First-principles data

## pyrophanite (TiMnO3)
HSE06 results
formation energy: -2.75 eV atom⁻¹
experiment: formation enthalpy = -1355.6 kJ/mol (298 K)

## hexagonal Zn3Ru2Y (#191)
vdW-DF-cx results
mean density of states in a window of roughly ±0.2 eV centred on E_F: 0.687 states/eV per atom